DFT results

When ScTa₃C₄ in #65 is calculated with r2SCAN meta-GGA, the reflectivity at 450 nm is 36 %, the reflectivity at 550 nm is 29 %, the reflectivity at 633 nm is 31 % and the reflectivity at 650 nm is 33 %.
We ran r2SCAN meta-GGA on Pd4Cu5Ag in P4/mmm and found that its reflectivity at 450 nm is 56 %, its reflectivity at 550 nm is 62 %, its reflectivity at 633 nm is 64 % and its reflectivity at 650 nm is 64 %.
We ran r2SCAN meta-GGA on CaPd₄Ge₂ in #136 and found that its reflectivity at 450 nm is 55 %, its reflectivity at 550 nm is 60 %, its reflectivity at 633 nm is 66 % and its reflectivity at 650 nm is 66 %.
When La₂NiSi₂ in #12 is calculated with r2SCAN meta-GGA, the reflectivity at 450 nm is 45 %, the reflectivity at 550 nm is 45 %, the reflectivity at 633 nm is 47 % and the reflectivity at 650 nm is 47 %.
We ran r2SCAN meta-GGA on Pd₃Cu₂Au₈ in #10 and found that its reflectivity at 450 nm is 52 %, its reflectivity at 550 nm is 59 %, its reflectivity at 633 nm is 62 % and its reflectivity at 650 nm is 63 %.
We ran r2SCAN meta-GGA on Ba₂Zn₂Sn in #65 and found that its reflectivity at 450 nm is 47 %, its reflectivity at 550 nm is 43 %, its reflectivity at 633 nm is 45 % and its reflectivity at 650 nm is 48 %.
When Zr6CO in P-31c is calculated with r2SCAN meta-GGA, the reflectivity at 450 nm is 50 %, the reflectivity at 550 nm is 54 %, the reflectivity at 633 nm is 54 % and the reflectivity at 650 nm is 53 %.
When Y₄NiSn₈ in #25 is calculated with r2SCAN meta-GGA, the reflectivity at 450 nm is 51 %, the reflectivity at 550 nm is 53 %, the reflectivity at 633 nm is 55 % and the reflectivity at 650 nm is 55 %.
When MgZr5Sb3 in P63/mcm is calculated with r2SCAN meta-GGA, the reflectivity at 450 nm is 44 %, the reflectivity at 550 nm is 50 %, the reflectivity at 633 nm is 56 % and the reflectivity at 650 nm is 57 %.
When Hf2MoB6 in P6/mmm is calculated with r2SCAN meta-GGA, the reflectivity at 450 nm is 44 %, the reflectivity at 550 nm is 44 %, the reflectivity at 633 nm is 52 % and the reflectivity at 650 nm is 54 %.
When Y₈ZnP₃Te₄ in #166 is calculated with r2SCAN+rVV10, the reflectivity at 450 nm is 31 %, the reflectivity at 550 nm is 26 %, the reflectivity at 633 nm is 24 % and the reflectivity at 650 nm is 24 %.
When Ti2Si in P63/mmc is calculated with r2SCAN meta-GGA, the reflectivity at 450 nm is 51 %, the reflectivity at 550 nm is 54 %, the reflectivity at 633 nm is 54 % and the reflectivity at 650 nm is 55 %.
We ran r2SCAN meta-GGA on MgZr2Al2 in P4/mbm and found that its reflectivity at 450 nm is 46 %, its reflectivity at 550 nm is 52 %, its reflectivity at 633 nm is 55 % and its reflectivity at 650 nm is 56 %.
When FePt in C2/m is calculated with r2SCAN meta-GGA, the reflectivity at 450 nm is 58 %, the reflectivity at 550 nm is 57 %, the reflectivity at 633 nm is 63 % and the reflectivity at 650 nm is 64 %.
When Zr3Cu2 in P4/mmm is calculated with r2SCAN meta-GGA, the reflectivity at 450 nm is 47 %, the reflectivity at 550 nm is 53 %, the reflectivity at 633 nm is 58 % and the reflectivity at 650 nm is 58 %.
When Ba₂PdAuAl₆ in #166 is calculated with r2SCAN meta-GGA, the reflectivity at 450 nm is 55 %, the reflectivity at 550 nm is 55 %, the reflectivity at 633 nm is 56 % and the reflectivity at 650 nm is 55 %.